DFT results

According to r2SCAN0, theta-alumina has a cell volume V (20 atoms) of 183.6 Å³.

According to r2SCAN, rhodium vanadate (RhVO4) (space group P-1, triclinic) has a unit cell volume (12 atoms) of 119.2 Å³.